DFT results

We ran r²SCAN on H2MnN6V11 in Imm2, orthorhombic and found that its unit cell volume is 381.6 Å³ and its number of formula units Z is 2.
When AsIn3P2 in P3m1, trigonal is calculated with GFN1-xTB (tight binding), the unit cell volume (6 atoms) is 162.2 Å³.
We ran r²SCAN on Mg3Pd2Au2 in C2/m and found that its unit cell volume is 231.6 Å³ and its number of formula units Z is 2.
We ran AM05 on antifluorite Br6IrK2 and found that its unit cell volume is 1114 Å³ and its number of formula units Z is 4.
When SrScCu2 in P4/mmm is calculated with r²SCAN, the unit cell volume (Z = 1) is 84.68 Å³.
When ClLiO4 in Pnma, orthorhombic is calculated with r²SCAN, the unit cell volume is 283.0 Å³, the number of atoms in the cell is 24 and the volume per atom is 11.79 Å³.
When AgLuS2 in P3m1, trigonal is calculated with HSE06, the unit cell volume (4 atoms) is 91.12 Å³ and the volume per atom is 22.78 Å³.
We ran PET-MAD-S 1.6 (machine-learned potential) on Bi2O6W in Cmce, orthorhombic and found that its unit cell volume (Z = 4) is 484.2 Å³.
We ran r²SCAN on AsNi9Os2 in P4/mmm, tetragonal and found that its unit cell volume is 136.3 Å³ and its number of formula units Z is 1.
When Mg6Se8Ti in Fm-3m, cubic is calculated with PBEsol+U, the unit cell volume (Z = 4) is 1277 Å³ and the volume per atom is 21.28 Å³.
When SnGe12Si3 in Pm is calculated with LDA, the unit cell volume is 351.8 Å³, the number of atoms in the cell is 16 and the volume per atom is 21.99 Å³.
When BN2Sc in P-4m2, tetragonal is calculated with PBE, the unit cell volume is 39.42 Å³, the number of atoms in the cell is 4 and the volume per atom is 9.854 Å³.